CrMn3O8 (space group R-3m) / r²SCAN + spin-orbit coupling / orbital moments (spins along a, Cr): -0.043 μB
Co6La12Zn (space group Im-3) / r²SCAN + spin-orbit coupling / orbital moments (spins along c, Co): 0.040 μB / orbital moments (spins along a, Co): 0.039 μB
CaCo2Ga (space group R-3m) / r²SCAN + spin-orbit coupling / orbital moments (spins along c, Co): 0.061 μB / orbital moments (spins along a, Co): 0.061 μB
V2Rh3Zn (space group P4/mmm) / r²SCAN + spin-orbit coupling / orbital moments (spins along c, V): 0.006 μB / orbital moments (spins along a, V): -0.003 μB
Co4MnMo (space group F-43m) / r²SCAN + spin-orbit coupling / orbital moments (spins along a, Mo): -0.009 μB / orbital moments (spins along a, Mn): 0.024 μB / orbital moments (spins along a, Co): 0.074 μB
MnPdRhS4 (space group Imma) / r²SCAN + spin-orbit coupling / orbital moments (spins along a, Rh): -0.003 μB
AsCr2Te6 (space group P-31m) / r²SCAN + spin-orbit coupling / orbital moments (spins along c, As): 0.001 μB / orbital moments (spins along [1 −1 0], As): 0.004 μB
CsCl-type MnZn / r²SCAN + spin-orbit coupling / orbital moments (spins along a, Mn): 0.002 μB
CrFe14Zn (space group Cmmm) / r²SCAN + spin-orbit coupling / orbital moments (spins along c, Cr): -0.022 μB
ThRu2 (space group Fd-3m) / r²SCAN + spin-orbit coupling / orbital moments (spins along [1 −1 −1], Th): -0.003 μB
O6RhRuSr (space group P312) / r²SCAN + spin-orbit coupling / orbital moments (spins along c, Rh): 0.038 μB / orbital moments (spins along c, O): -0.002 μB / orbital moments (spins along [1 −1 0], Rh): 0.066 μB / orbital moments (spins along [1 −1 0], O): -0.003 μB
CoFe5Pt4 (space group Pmmm) / r²SCAN + spin-orbit coupling / orbital moments (spins along b, Co): 0.066 μB
MnO7P2V (space group C2) / r²SCAN + spin-orbit coupling / orbital moments (spins along [0.13 0 1], V): -0.029 μB / orbital moments (spins along b, V): -0.028 μB
BiMnPt5 (space group P4/mmm) / r²SCAN + spin-orbit coupling / orbital moments (spins along c, Bi): -0.002 μB / orbital moments (spins along a, Bi): -0.002 μB
MnNiPd2 (space group I4/mmm) / r²SCAN + spin-orbit coupling / orbital moments (spins along [110], Ni): 0.099 μB / orbital moments (spins along c, Ni): 0.083 μB
Ga6LaMn (space group P4/mmm) / r²SCAN + spin-orbit coupling / orbital moments (spins along c, La): -0.002 μB